Calculated properties

Crystal  Space group  System  Theory  Defect formation enthalpy at mid-gap EF under the growth conditions most favourable to the defect [eV]  Interstitial formation energy at mid-gap (elemental reference) [eV]
BaO9Si4  P321, No. 150  Cu_{i}  the study of a defect (r²SCAN, against HSE06's band edges)  2.44  2.44